First-principles data

compound, symmetry, functional, volume of the unit cell [Å³], number of formula units Z
orthorhombic BaCaSn2O6, No. 25, SevenNet-l3i5 (machine-learned potential), 141.6, 1